SevenNet-l3i5 (machine-learned potential) run on Al4As2InP3 (Imm2) finished: softest optical mode frequency at q = 0 (negative if unstable) = 67.25 1/cm
DFT-PBEsol run on AtH4N (Imm2), -1% biaxial strain in the (001) plane finished: softest optical mode frequency at q = 0 (negative if unstable) = -80.61 1/cm, mean electronic dielectric constant ε∞ = 3.305, zero-frequency electronic refractive index (directional average) = 1.818
SevenNet-0 (machine-learned potential) run on Ti-Nb-Mo-Al compound Ti2NbMoAl4 (Pmmm) (remark: doubtful: it relaxed to a cell whose proportions differ from the given one's by over 8%) finished: softest optical mode frequency at q = 0 (negative if unstable) = 35.51 1/cm
PET-MAD-S 1.6 (machine-learned potential) run on Mg-Cu-In compound Mg3Cu2In (P4/mmm), -1.5% biaxial strain in the (001) plane finished: softest optical mode frequency at q = 0 (negative if unstable) = 65.86 1/cm
PBE0 run on BCl2KO3Zn2 (R32) finished: softest optical mode frequency at q = 0 (negative if unstable) = 46.30 1/cm
PET-OMat-S (machine-learned potential) run on Ga5InPSb5 (Pmm2) finished: softest optical mode frequency at q = 0 (negative if unstable) = 34.89 1/cm, lattice thermal conductivity at 300 K, averaged over x, y and z = 7.958 W/mK, κl,avg (300 K, no isotope scattering) = 8.041 W/mK
PET-OMat-S (machine-learned potential) run on Fe-Pt-Pd-Ni compound Fe7Pt3PdNi3 (P4mm) finished: softest optical mode frequency at q = 0 (negative if unstable) = 37.20 1/cm
DFT (LDA) run on NaCaP (F-43m) finished: softest optical mode frequency at q = 0 (negative if unstable) = 206.9 1/cm, mean electronic dielectric constant ε∞ = 6.128, zero-frequency electronic refractive index (directional average) = 2.475, linear birefringence (e-ray index minus o-ray index) = 0.000
DFT (r2SCAN) run on silicon ditelluride (I-42d), +0.8% uniaxial strain along [001] finished: softest optical mode frequency at q = 0 (negative if unstable) = 46.76 1/cm, lattice thermal conductivity at 300 K, averaged over x, y and z = 3.070 W/mK, κ_lat ⊥ c at 300 K = 2.794 W/mK, c-axis lattice thermal conductivity at 300 K = 3.621 W/mK, κl,avg (300 K, no isotope scattering) = 3.176 W/mK
hybrid DFT (HSE06) run on calcium zirconium oxide (Pm-3m), on the lattice of CaGeO3 finished: softest optical mode frequency at q = 0 (negative if unstable) = -341.3 1/cm
DFT-PBEsol run on Nb-Ir-Zn compound NbIrZn (P-6m2) finished: softest optical mode frequency at q = 0 (negative if unstable) = 59.85 1/cm
DFT-PBEsol run on gold magnesium zinc arsenide Au2MgZnAs2 (P-4m2) finished: softest optical mode frequency at q = 0 (negative if unstable) = -43.57 1/cm
MACE-MPA-0 (machine-learned potential) run on Mo-Al compound MoAl5 (R32) finished: softest optical mode frequency at q = 0 (negative if unstable) = 156.3 1/cm
PET-MAD-S 1.6 (machine-learned potential) run on Pb7S5Se2 (C2/m) finished: softest optical mode frequency at q = 0 (negative if unstable) = 34.14 1/cm
MACE-MPA-0 (machine-learned potential) run on Mg-Sc-Ru-Cu compound MgScRuCu (F-43m) finished: softest optical mode frequency at q = 0 (negative if unstable) = 125.8 1/cm
PET-MAD-S 1.6 (machine-learned potential) run on Ta-Cu-Ru-Rh compound Ta8CuRuRh2 (I4/mmm) finished: softest optical mode frequency at q = 0 (negative if unstable) = -76.17 1/cm
DFT-PBEsol run on lanthanum silver antimonide LaAgSb (P63/mmc) finished: softest optical mode frequency at q = 0 (negative if unstable) = 43.09 1/cm
DFT-PBEsol run on MgN4Sc2Si (I-42m) finished: softest optical mode frequency at q = 0 (negative if unstable) = 247.7 1/cm, mean electronic dielectric constant ε∞ = 5.901, zero-frequency electronic refractive index (directional average) = 2.429, linear birefringence (e-ray index minus o-ray index) = 0.030
HSE12s run on strontium iridium cobalt boride SrIrCoB2 (I-4m2) finished: softest optical mode frequency at q = 0 (negative if unstable) = 99.27 1/cm
DFT (r2SCAN) run on Y-Ni-Zn compound Y2NiZn (P4/mmm) finished: softest optical mode frequency at q = 0 (negative if unstable) = 94.52 1/cm
DFT (LDA) run on inverse perovskite InNTi3, +3% uniaxial strain along [001] finished: softest optical mode frequency at q = 0 (negative if unstable) = 166.9 1/cm
SevenNet-0 (machine-learned potential) run on LaAgCdSb2 (P3m1), +1.5% shear strain between [11-20] and [1-100] finished: softest optical mode frequency at q = 0 (negative if unstable) = 44.65 1/cm
DFT-PBEsol run on SnPbGe3Si3 (Pm), +1% biaxial strain in the (001) plane finished: softest optical mode frequency at q = 0 (negative if unstable) = 38.27 1/cm
PET-OMat-S (machine-learned potential) run on Pt-Co-Pd compound PtCo4Pd (P3m1) finished: softest optical mode frequency at q = 0 (negative if unstable) = 47.76 1/cm
PET-OMat-S (machine-learned potential) run on Mn2Sn (I4/mmm) finished: softest optical mode frequency at q = 0 (negative if unstable) = 154.7 1/cm
hybrid DFT (HSE06) run on AsCd2Ge2P3 (C2), +2% uniaxial strain along [100] finished: softest optical mode frequency at q = 0 (negative if unstable) = 62.56 1/cm
r²SCAN+D3(BJ)-ATM run on AgNaRb2Se4Ti (C222), at 4 GPa finished: softest optical mode frequency at q = 0 (negative if unstable) = 18.91 1/cm, mean electronic dielectric constant ε∞ = 4.865, zero-frequency electronic refractive index (directional average) = 2.206
DFT (r2SCAN) run on gallium scandium indium nitride GaSc4InN6 (P3m1) finished: softest optical mode frequency at q = 0 (negative if unstable) = 84.25 1/cm, lattice thermal conductivity at 300 K, averaged over x, y and z = 6.890 W/mK, κ_lat ⊥ c at 300 K = 7.748 W/mK, κl,avg (300 K, no isotope scattering) = 6.901 W/mK
PET-OMat-S (machine-learned potential) run on S2SeTe3Zn6 (P3m1) finished: softest optical mode frequency at q = 0 (negative if unstable) = 26.38 1/cm
DFT-PBEsol run on uranium calcium oxide UCaO4 (R-3m) finished: softest optical mode frequency at q = 0 (negative if unstable) = 157.6 1/cm, mean electronic dielectric constant ε∞ = 6.232, zero-frequency electronic refractive index (directional average) = 2.497, linear birefringence (e-ray index minus o-ray index) = -0.333
DFT-PBEsol run on CaBeGe (F-43m) finished: softest optical mode frequency at q = 0 (negative if unstable) = 265.9 1/cm, mean electronic dielectric constant ε∞ = 13.70, zero-frequency electronic refractive index (directional average) = 3.701, linear birefringence (e-ray index minus o-ray index) = 0.000
optB88-vdW run on cobalt gallium germanide Co2GaGe (Fm-3m) finished: softest optical mode frequency at q = 0 (negative if unstable) = 172.9 1/cm